hexagonal CdSe(11-20)/Al2TiO5(011) stack, fit 2
functional: r2SCAN+rVV10 with HSE06 band edges
valence band offset Ev(CdSe) − Ev(Al2TiO5): 1.80 eV
conduction band offset Ec(CdSe) − Ec(Al2TiO5): -1.46 eV